First-principles data

r2SCAN run on Au1 Ca2 In1 [P4/mmm, No. 123] finished: volume of the conventional unit cell = 103.5 Å³, number of formula units Z = 1
r2SCAN run on Cl1 K1 O4 [I41/a, No. 88] finished: volume of the conventional unit cell = 358.1 Å³, number of formula units Z = 4
PET-OMat-S (machine-learned potential) run on Cd1 F2 [P3121, No. 152] finished: volume of the conventional unit cell = 128.6 Å³, number of formula units Z = 3
SevenNet-0+D3(BJ) (machine-learned potential) run on S1 Se2 Te2 Zn5 [R3m, No. 160] finished: volume of the conventional unit cell (hexagonal axes) = 723.3 Å³, number of formula units Z = 3
r2SCAN run on Sm5Ir3 [P4/ncc] finished: volume of the conventional unit cell = 793.6 Å³, number of atoms in the cell = 32
r2SCAN+rVV10 run on Al2 O7 Rb2 Sb2 [P-3m1, No. 164] finished: volume of the conventional unit cell (Z = 1) = 230.5 Å³
LDA run on Be2 Mg1 N2 [P-3m1, No. 164] finished: volume of the conventional unit cell (Z = 1) = 36.67 Å³
PET-OMat-S (machine-learned potential) run on Al1 Ga1 P1 Sb1 [Pmm2, No. 25] finished: volume of the conventional unit cell = 100.8 Å³, number of formula units Z = 1
r2SCAN+D3(BJ) run on Ga3 O6 Sc1 [R3, No. 146] finished: volume of the conventional unit cell (hexagonal axes, Z = 3) = 301.7 Å³
r2SCAN run on Y11AuF36 [P1] finished: volume of the conventional unit cell (48 atoms) = 559.2 Å³
r2SCAN run on As1 Ca1 Sc1 [I4/mmm, No. 139] finished: volume of the conventional unit cell = 286.0 Å³, number of formula units Z = 4, volume per atom = 23.83 Å³
PBEsol run on S1 Zn1 [P3m1, No. 156] finished: volume of the conventional unit cell (44 atoms) = 845.4 Å³, volume per atom = 19.21 Å³
BEEF-vdW run on Na4 S1 Se3 Sr2 [Cm, No. 8] finished: volume of the conventional unit cell = 556.8 Å³, number of formula units Z = 2
GFN1-xTB (tight binding) run on AlB3N4 [Pmm2] (remark: doubtful: it relaxed to a cell whose proportions differ from the given one's by over 8%) finished: volume of the conventional unit cell (Z = 1) = 92.12 Å³
vdW-DF-cx run on Ca1 S2 Sn1 [R-3m, No. 166] finished: volume of the conventional unit cell (hexagonal axes, 12 atoms) = 284.0 Å³
r2SCAN run on I1 Lu1 O1 [P4/nmm, No. 129] finished: volume of the conventional unit cell (Z = 2) = 141.5 Å³
r2SCAN run on Ag1 Pt2 Zr1 [P4/mmm, No. 123] finished: volume of the conventional unit cell = 68.88 Å³, number of atoms in the cell = 4
PET-OMAD-S (machine-learned potential) run on O3 Pb1 Sn1 [P4mm, No. 99] finished: volume of the conventional unit cell (5 atoms) = 68.67 Å³, volume per atom = 13.73 Å³
LDA run on Hf1 O8 Si2 Zr1 [I-4m2, No. 119] finished: volume of the conventional unit cell = 254.3 Å³, number of formula units Z = 2
MACE-MPA-0 (machine-learned potential) run on hexagonal TbH3O3 [P63/m] finished: volume of the conventional unit cell = 125.9 Å³, number of formula units Z = 2
r2SCAN run on L12 YPd3 [Pm-3m] finished: volume of the conventional unit cell (4 atoms) = 69.04 Å³, volume per atom = 17.26 Å³
PBE run on Hf1 Se8 Si2 Sn1 [Pmmm, No. 47] finished: volume of the conventional unit cell = 300.2 Å³, number of atoms in the cell = 12
LDA run on Cl4 Sn1 [P2/c, No. 13] finished: volume of the conventional unit cell = 242.3 Å³, number of atoms in the cell = 10, volume per atom = 24.23 Å³
MACE-MPA-0 (machine-learned potential) run on Hf1 Nb1 O6 Pb2 [P4/mmm, No. 123] finished: volume of the conventional unit cell = 141.4 Å³, number of formula units Z = 1
AM05 run on In1 P1 S4 [I-4, No. 82] finished: volume of the conventional unit cell = 301.2 Å³, number of atoms in the cell = 12
r2SCAN+rVV10 run on Cl5 In1 Zr1 [C2/c, No. 15] finished: volume of the conventional unit cell = 782.3 Å³, number of atoms in the cell = 28, volume per atom = 27.94 Å³
BEEF-vdW run on Cu4 Rh1 [I4/m, No. 87] finished: volume of the conventional unit cell = 128.0 Å³, number of formula units Z = 2
r2SCAN+rVV10 run on Se2 Ti1 [P-3c1, No. 165] finished: volume of the conventional unit cell (24 atoms) = 529.9 Å³
r2SCAN run on Cr2 Ni5 Rh5 [C2/m, No. 12] finished: volume of the conventional unit cell = 298.1 Å³, number of atoms in the cell = 24
r2SCAN run on Ni1 Pd5 [P4/mmm, No. 123] finished: volume of the conventional unit cell = 85.75 Å³, number of atoms in the cell = 6
optB86b-vdW run on Eu [Im-3m] finished: volume of the conventional unit cell (2 atoms) = 77.42 Å³
r2SCAN run on ThCo2Sn2 [P4/nmm] finished: volume of the conventional unit cell = 199.3 Å³, number of formula units Z = 2